First-principles data

Task: estimate the r²SCAN result for P1 S4 Zn2 [I-42m] (in the Cu2PS4 lattice).
Answer: mean NN distance 2.222 Å and mean distance between the zinc site and the 4 closest atoms 2.319 Å

Q: What does HSE06+D3 give for epsilon-InSe [P-6m2] (-3% strain along [0001], no Poisson relaxation)?
A: The mean NN distance is 2.636 Å, the shortest Se nearest-neighbour distance is 2.635 Å and the d_max from Se to its first coordination shell is 2.636 Å.

Task: estimate the r²SCAN result for In3 Ni4 Sb1 Sn2 [P3m1] ((0001) biaxial strain, ε∥ = -3.6%, ε⊥ = 0).
Answer: mean NN distance 2.509 Å, shortest Sb nearest-neighbour distance 2.575 Å and d_max from Sb to its first coordination shell 2.602 Å